Computed values

We ran DFT (r2SCAN) on orthorhombic Pt₃Pd₄Ti [Immm] and found that its density of states at the Fermi energy is 0.74 per eV per atom. When AuCd-type PtMo(100) is calculated with DFT (r2SCAN), the surface energy is 2.50 J/m^2. We ran r2SCAN+rVV10 on cubic CdAgSb [F4̄3m] and found that its bare Drude plasma energy is 5.00 eV, its ħω of the lowest plasmon is 11.20 eV, its opaque-surface solar absorptance α_sol is 43 %, its T_vis of a 10 nm film is 10 % and its average interband contribution to Im(ε) in the 800–2500 nm range is 6.2. We ran r2SCAN+rVV10 on triclinic InCsBr₃ [P1̄] and found that its avg. Bader vol. (Cs) is 39.1 Å³, its avg. Bader vol. (In) is 23.6 Å³ and its avg. Bader vol. (Br) is 41.7 Å³. When rhombohedral Zn₄TeSe₂S [R3m] is calculated with hybrid DFT (HSE06), the volume is 23.7 Å³ per atom. We ran r2SCAN+rVV10 on tetragonal HgAuCs₂Cl [P4/nmm] and found that its ΔH_f is -1.07 eV per atom. We ran r2SCAN+rVV10 shifted to the HSE06 gap on monoclinic C₆H₅Cl₂NaO₄S [P2₁/c] and found that its refractive index extrapolated to infinite wavelength is 1.72, its electronic contribution to the dielectric constant is 2.95, its n at 589 nm is 1.76, its Δn (long-wavelength limit) is 0.202, its birefringence at a wavelength of 589 nm is 0.226 and its constringence is 26. When trigonal Ga₅InAs₃Sb₃ [P3m1] is calculated with DFT-PBEsol, the lowest zone-centre optic mode frequency (negative when imaginary) is 30.02 cm-1. We ran SevenNet-l3i5 (machine-learned potential) on monoclinic Al₆Ga₂N₆AsP [Cm] and found that its volume is 13.1 Å³ per atom. When tetragonal Ga₁₀PdSr₂ [I4/mmm] is calculated with DFT (r2SCAN), the ΔH_f is -0.48 eV per atom. We ran r2SCAN + spin-orbit coupling on positive charge carriers (holes) in wurtz-stannite GaCd₂AgS₄ and found that its maximum S²σ/τ at 300 K is 7.9 ×10¹⁰ W/(m K² s), its maximum S²σ/τ at 600 K is 19 ×10¹⁰ W/(m K² s) and its maximum S²σ/τ at 900 K is 26 ×10¹⁰ W/(m K² s). We ran hybrid DFT (HSE06) on orthorhombic MnBiO₄ [Cmcm] and found that its largest absolute integrated magnetization in any Mn atomic sphere is 1.58 Bohr magnetons. When tetragonal PdMoZr₂ [P4/mmm] is calculated with DFT-PBEsol, the volume is 18.0 Å³ per atom. We ran DFT (r2SCAN) on BaAl4O7 [Pmn21] and found that its shear modulus is 40.0 GPa, its Young's modulus (Y) is 93.4 GPa, its ν is 0.17, its ρ_calc is 3.66 g/cm3, its bulk modulus under hydrostatic loading is 46.9 GPa and its elastic anisotropy index Aᵁ is 0.13. We ran r2SCAN+U shifted to the HSE06 gap on orthorhombic VYNa₂F₈ [Cmmm] and found that its refractive index extrapolated to infinite wavelength is 1.43, its electronic contribution to the dielectric constant is 2.04, its n at 589 nm is 1.44, its Δn (long-wavelength limit) is 0.068, its birefringence at a wavelength of 589 nm is 0.072 and its constringence is 80. We ran DFT (r2SCAN) on tetragonal VNbSi₂As₂ [P4mm] and found that its bulk elastic modulus is 158 GPa. We ran r2SCAN shifted to the HSE06 gap on Rb3Na(BO3)2 [P-3m1] and found that its refractive index extrapolated to infinite wavelength is 1.74, its electronic contribution to the dielectric constant is 3.04, its n at 589 nm is 2.80, its Δn (long-wavelength limit) is 0.357, its birefringence at a wavelength of 589 nm is 2.119 and its threshold energy for direct absorption of 1 per micrometer is 2.00 eV. We ran DFT (r2SCAN) on monoclinic PbSi₂₉N₄₀ [Pm] and found that its volume is 10.6 Å³ per atom. When Sn5GeCl12 [C2/m] is calculated with r2SCAN+rVV10, the E_hull is 101 meV atom⁻¹, the cohesive energy per atom is 3.14 eV per atom, the ρ_calc is 3.51 g/cm3 and the SOC-corrected formation energy is -1.065 eV per atom. We ran r2SCAN+rVV10 on I4/mmm BaO₂(110) with a Fm3̄m CaF₂(111) overlayer, lattice match 3 and found that its ideal work of separation (W_sep) is 0.458 J/m^2, its shortest distance across the interface is 2.46 Å and its dipole-induced potential shift at the interface is 1.16 eV. We ran HSE06+BSE on M'-TaYO₄ [P2/c] and found that its binding energy of the lowest Q = 0 exciton is 1.130 eV, its E_opt (first bright exciton) is 5.500 eV and its refractive index at λ = 589 nm from the Bethe–Salpeter equation is 2.183. We ran DFT (r2SCAN) on tetragonal Zn₆K₂O₇ [P4₂/mnm] and found that its ρ_calc is 4.98 g/cm3. When cubic CsSbO₃ [Fd3̄m] is calculated with hybrid DFT (HSE06), the calculated band gap is 1.81 eV. We ran DFT (LDA) on LiHgN [R3m] and found that its volume is 13.2 Å³ per atom. We ran hybrid DFT (HSE06) on hexagonal YCa₃B₈O₁₅N [P6₃] and found that its calculated minimum direct energy gap is 5.64 eV and its calculated energy gap including spin-orbit interaction is 5.59 eV. We ran DFT (r2SCAN) on TaNb2Mo3 [P4/mmm] and found that its total e–ph coupling constant is 0.28, its percentage of the electron-phonon coupling constant λ from the three lowest branches is 21 %, its SC transition temperature (Tc) is 0.00 K, its anisotropic superconducting transition temperature is 0.00 K, its electronic specific heat coefficient γ including electron-phonon enhancement is 10 mJ/(K² mol of formula units) and its D(E_F) including both spins is 0.55 per eV per atom. We ran r2SCAN+U on triclinic V₂TaBaO₈ [P1] and found that its 5p orbital population per Ba atom (occupied states) is 5.9, its barium 5p band centre (filled states only, valence band top at zero) is -12.97 eV, its 5d orbital population per Ta atom (occupied states) is 2.3, its tantalum 5d band centre (filled states only, valence band top at zero) is -6.17 eV, its 3d orbital population per V atom (occupied states) is 3.0 and its vanadium 3d band centre (filled states only, valence band top at zero) is -5.14 eV. When positive charge carriers (holes) in monoclinic Ag₂SiSe₃ [P2₁/c] is calculated with HSE06 + spin-orbit coupling, the thermopower S with 1e+18 carriers/cm³ at 300 K is 592 μV/K, the thermopower S with 1e+19 carriers/cm³ at 300 K is 395 μV/K, the thermopower S with 1e+20 carriers/cm³ at 300 K is 209 μV/K and the thermopower S with 1e+21 carriers/cm³ at 300 K is 67 μV/K. We ran r2SCAN+U on tetragonal SnCoK₂O₄ [I4̄] and found that its magnetic polarization J is 0.27 T. We ran r2SCAN+rVV10 on rhombohedral BiAs [R3m] and found that its average Bi Bader charge is 0.62 e and its average As Bader charge is -0.62 e. We ran DFT (r2SCAN) on tetragonal BiCu₂Sc₂ [P4/mbm] and found that its principal component of the electric field gradient at the scandium site is -4.20 ×10²¹ V/m², its EFG asymmetry (Sc) is 0.20, its Sc NQCC (absolute value) is 22.3 MHz, its maximum scandium nuclear quadrupole resonance (NQR) frequency is 4.77 MHz, its principal component of the electric field gradient at the copper site is 3.63 ×10²¹ V/m² and its EFG asymmetry (Cu) is 0.07. We ran r2SCAN+rVV10 on the Y(0001)/Y-terminated YB₂(112̄1) (aluminium diboride structure) interface and found that its separation work is 1.96 J/m^2, its work of adhesion W_ad (at most 2γ_metal) is 1.96 J/m^2, its Young contact angle θ_Y is 51 deg and its film–substrate separation is 1.93 Å.